tetragonal Ga₂SnTe (gallium tin telluride) (I-42d, no. 122) by r²SCAN + spin-orbit coupling (remark: The undoped crystal's own electrons and holes change the coefficient by 10 μV/K or more up to 10¹⁹ per cm³ at 600 K and up to 10¹⁹ at 900 K, and the second set's often at heavier doping and lower temperature too. Those values, of which some even have their sign reversed, hang on the gap, and on giving electrons and holes the same relaxation time. r2SCAN usually makes a gap too narrow. HSE06 gives these bands a gap of 0.56 eV) => undoped conductivity over relaxation time (300 K) 0.015 ×10¹⁸ per Ω m s, undoped conductivity over relaxation time (600 K) 0.25 ×10¹⁸ per Ω m s, undoped conductivity over relaxation time (900 K) 0.88 ×10¹⁸ per Ω m s
monoclinic cesium hydroselenate (P2₁/c, no. 14), conduction electrons by HSE06 + spin-orbit coupling => Seebeck coefficient at 300 K (doping 1e+18 per cm³) -416 μV/K, Seebeck coefficient at 300 K (doping 1e+19 per cm³) -224 μV/K, Seebeck coefficient at 300 K (doping 1e+20 per cm³) -74 μV/K